Computed values

Cu2CoGe (space group Pmmn), (010) surface, slab: large by RPBE → adsorption energy of H by RPBE -0.47 eV, adsorption energy of S by RPBE -1.06 eV, adsorption energy of H less that of S by RPBE 0.60 eV
Hg₄MgSe₄Te (space group I4̄m2) by HSE → computed band gap 0.23 eV
TiTlCsCl₅Br (space group Imm2) by GGA-PBEsol → mean electronic relative permittivity 4.041, long-wavelength refractive index (mean over directions) 2.010
BaGa2O4 (space group Ama2) by r²SCAN → elastic constant (C11) 129 GPa, elastic constant (C12) 64.9 GPa, elastic constant (C13) 41.9 GPa, elastic constant (C22) 163 GPa, elastic constant (C23) 66.4 GPa, elastic constant (C33) 122 GPa
HfScNaO₄ (space group Pmc2₁) by r²SCAN → volume 12.1 Å³/atom
ε-Ti2N (space group P42/mnm), -2% biaxial strain in the (110) plane by GFN1-xTB (tight binding) (remark: without LO-TO splitting) → top optical phonon 390 cm-1
Ag2B2SeTe3 (space group C2) by r²SCAN0 → computed smallest direct gap 2.599 eV
InYNa₂Br₆ (space group R3) by r²SCAN+rVV10 → energy above hull 32 meV/atom, cohesive energy 3.51 eV/atom, density 3.77 g/cm³
Al₄CdAs₄S (space group I4̄) by r²SCAN → bulk modulus 70 GPa
AcSbF₈ (space group P2₁/m) by HSE → computed least direct gap 6.18 eV, computed band gap with spin-orbit coupling 6.07 eV, computed least direct gap with spin-orbit coupling 6.07 eV
Ta₂Hg₅Te₂S₂ (space group P3̄m1) by r²SCAN (remark: with spin-orbit coupling) → energy above competing phases 87 meV/atom
Sr2CoRh (space group R3m) by GGA-PBEsol → volume 29.4 Å³/atom
LaV₂O₉I (space group Pbcm) by r²SCAN → quadrupole coupling size (I) 892 MHz, highest NQR line (I) 267 MHz
Zn₅Ag₂Ru (space group Fmmm), neutral Ag vacancy defect, supercell size: 32 atoms, reference: pure elements by DFT-LDA (remark: doubtful: it includes the strain energy of another functional's geometry) → defect formation energy 1.34 eV
IrRuMg₄La₂ (space group Amm2) by r²SCAN → elastic constant (C44) 10.7 GPa, elastic constant (C55) 29.0 GPa, elastic constant (C66) 45.0 GPa
Al₂SiTe (space group I4̄2d), Si-on-Al antisite, at the defect's most favorable μ limit by r²SCAN+rVV10 with HSE06 band edges → formation energy with Fermi level at valence band top (charge +1) 0.27 eV, formation energy with Fermi level at valence band top (charge 0) 1.67 eV, formation energy with Fermi level at valence band top (charge -1) 2.80 eV